Calculated properties

At the r2SCAN level, B<sub>3</sub>N<sub>2</sub>As (P3m1) shows a unit cell volume (Z = 1) of 50.00 Å³.
At the r2SCAN+D3(BJ)-ATM level, Ag7Al (Fm-3m) shows a cell volume V (32 atoms) of 536.7 Å³ and a volume per atom of 16.77 Å³.